First-principles data

Formula; Symmetry; System; Theory; N(E) within ~0.4 eV of EF [states/eV per atom]
AgCuAuInBi2; Pmm2; 1 + 1 superlattice; DFT-PBEsol; 0.367